DFT results

Formula & Functional & Work per unit area to separate the interface into two free surfaces [J/m^2] & Minimum interfacial distance [Å] & CPD [eV] \\
\hline
rhombohedral Zr$_3$O(10-11)/B2 HoHg(110) & r2SCAN+rVV10 & 2.50 & 2.38 & -0.55 \\